AgNi2Sc2 (No. 127) by r2SCAN => unit cell volume (Z = 2) 162.2 Å³
LiMg2Si (Fm-3m) by r2SCAN => cell volume V 284.0 Å³, number of formula units Z 4
SnSe2 (No. 140) by SevenNet-l3i5 (machine-learned potential) => unit-cell volume (12 atoms) 319.5 Å³
Hf2Si2TeS (No. 99) by PET-OMat-S (machine-learned potential) => conventional cell volume 117.3 Å³, number of formula units Z 1
Sn2HfTe6 (No. 12) by rev-vdW-DF2 => unit-cell volume (Z = 2) 561.8 Å³
stannite-type ZnCu2SiSe4 by PBEsol => cell volume 331.7 Å³, number of formula units Z 2
CdCoF4 (Cmmm) by SevenNet-0 (machine-learned potential) => unit cell volume 168.5 Å³, number of atoms in the cell 12
ZrTi3Te8 (R-3m) by LDA => cell volume V (hexagonal axes) 955.8 Å³, number of formula units Z 3, volume per atom 26.55 Å³
NiAs-type SnAu by CHGNet 0.3.0 (machine-learned potential) => unit cell volume (4 atoms) 96.06 Å³
Ag2CdO4 (I41/amd) by r2SCAN => volume of the conventional unit cell (28 atoms) 402.9 Å³
BiInSe3 (R3m) by HSE06+D3 => cell volume V (hexagonal axes, Z = 3) 384.0 Å³
Sn2Ba (No. 164) by r2SCAN => unit cell volume 107.8 Å³, number of atoms in the cell 3, volume per atom 35.93 Å³
InMgPO4 (No. 33) by r2SCAN => unit-cell volume (28 atoms) 439.6 Å³
Tc2Zr (No. 194) by r2SCAN => volume of the unit cell (12 atoms) 204.0 Å³, volume per atom 17.00 Å³
Ru4Tl4O13 (No. 166) by r2SCAN => volume of the conventional unit cell (hexagonal axes) 1614 Å³, number of atoms in the cell 126, volume per atom 12.81 Å³
MoMnN2 (No. 194) by HSE06 (remark: not the ground state) => unit-cell volume (8 atoms) 80.27 Å³, volume per atom 10.03 Å³